{"compound": "Cu3Sn", "space_group": "P63/mmc", "observed": "Cu3Sn (phase not stated): linear thermal expansion coefficient = 19 10⁻⁶/K (298 K)", "method": "r²SCAN, quasi-harmonic to first order", "mode-averaged Grüneisen parameter at 300 K calculated with the r²SCAN functional": 2.40, "constant-volume thermal pressure coefficient at 300 K from the r2SCAN functional [MPa/K]": 6.83, "r2SCAN a-axis CTE at 300 K [10⁻⁶/K]": 21.0, "α_b (300 K, r2SCAN) [10⁻⁶/K]": 21.0, "r²SCAN linear thermal expansion coefficient α_c at 300 K [10⁻⁶/K]": 15.4}